First-principles data

[PBEsol] K3SbS3 (R3m) (remark: doubtful): harmonic mean of the directional hole effective masses = 1.359 m_0
[optPBE-vdW] HfS₅TeZr₂ (#1), biaxially strained by -2% in the (001) plane: harmonic mean of the directional hole effective masses = 0.342 m_0
[LDA] CsIrTe2 (P63/mmc): harmonic mean of the directional hole effective masses = 0.954 m_0
[PBEsol] K₂Li₂SSe (#74) (remark: doubtful): harmonic mean of the directional hole effective masses = 1.028 m_0
[r2SCAN] ClFrI₂K₂ (#8) (remark: doubtful): harmonic mean of the directional hole effective masses = 1.945 m_0
[vdW-DF-C09] Al₂In₂P₃Sb (#25) (remark: doubtful): harmonic mean of the directional hole effective masses = 0.317 m_0
[PBEsol] Cd2HgZnTe4 (P-4m2) (remark: doubtful: the gap is so narrow that the bands may be inverted): harmonic mean of the directional hole effective masses = 0.076 m_0
[PBEsol] SrCaO2 (Pnma): harmonic mean of the directional hole effective masses = 1.280 m_0
[HSE06] C3S (#215) (remark: doubtful): harmonic mean of the directional hole effective masses = 2.288 m_0
[rev-vdW-DF2] CF₂Sc₂ (#166), shear strain of +1.5% between the [112̄0] and [0001] directions (remark: doubtful): harmonic mean of the directional hole effective masses = 1.069 m_0
[PBEsol] H₆IrLiPb (#216) (remark: doubtful): harmonic mean of the directional hole effective masses = 1.808 m_0
[EV93] C18H8B2N4O4 (P-1), at 2 GPa (remark: doubtful): harmonic mean of the directional hole effective masses = 0.993 m_0